First-principles data

- CuCeGe (P6_3/mmc): r²SCAN percent change of axes for 1 percent of volume (a) 0.27, percent change of axes for 1 percent of volume (c) 0.46
- Cr3Te4 (C2/m): r²SCAN+rVV10 percent change of axes for 1 percent of volume (a) 0.41, percent change of axes for 1 percent of volume (b) 0.28, percent change of axes for 1 percent of volume (c) 0.32
- Ag2GeTeS2 (Imm2): r²SCAN+rVV10 percent change of axes for 1 percent of volume (a) 0.35, percent change of axes for 1 percent of volume (b) 0.32, percent change of axes for 1 percent of volume (c) 0.32
- tetragonal YOF (P4/nmm): r²SCAN percent change of axes for 1 percent of volume (a) 0.46, percent change of axes for 1 percent of volume (c) 0.07
- Sn2HfBa3O9 (P-3m1): r²SCAN percent change of axes for 1 percent of volume (a) 0.33, percent change of axes for 1 percent of volume (c) 0.33
- ZnTi2C (P6_3/mmc): r²SCAN percent change of axes for 1 percent of volume (a) 0.29, percent change of axes for 1 percent of volume (c) 0.42
- Sn3PbTe4 (Cmmm): r²SCAN+rVV10 (remark: In frozen waves, with the same functional and other k-points, the mode nearest to the one at 48i cm⁻¹ lies at 33i, so that frequency is doubtful; In frozen waves, with the same functional and other k-points, the mode nearest to the one at 47i cm⁻¹ lies at 33i, so that frequency is doubtful) percent change of axes for 1 percent of volume (a) 0.33, percent change of axes for 1 percent of volume (b) 0.34, percent change of axes for 1 percent of volume (c) 0.33
- Ti2Zn2SrO7 (Imm2): r²SCAN percent change of axes for 1 percent of volume (a) 0.21, percent change of axes for 1 percent of volume (b) 0.03, percent change of axes for 1 percent of volume (c) 0.75